Simulation summary

| Crystal | Symmetry | Theory | Result |
|---|---|---|---|
| tetragonal TaNb2As | I-4 | r²SCAN | energy above hull 21 meV/atom; cohesive energy 6.38 eV/atom; states at Fermi level 0.54 per eV per atom; unenhanced Sommerfeld coefficient 5.12 mJ/(mol K²); density 10.6 g/cm³; formation energy with spin-orbit coupling -0.466 eV/atom |
| cubic ScCo4Au | F-43m | PBEsol+DMFT | electronic heat capacity coefficient γ 100.38 mJ/(mol K²) |
| Ni3Al4 with 2 of 24 Ni atoms replaced by Fe | - | r²SCAN | volume change on forming from the elements -5.04 %; heat of formation -0.6125 eV/atom; energy above competing phases 0.0102 eV/atom |
| hexagonal Hf3Ni2RhGa3 | P-62m | r²SCAN | energy above hull 22 meV/atom; cohesive energy 5.43 eV/atom; states at Fermi level 0.38 per eV per atom; unenhanced Sommerfeld coefficient 8.10 mJ/(mol K²); density 11.36 g/cm³; formation energy with spin-orbit coupling -0.721 eV/atom |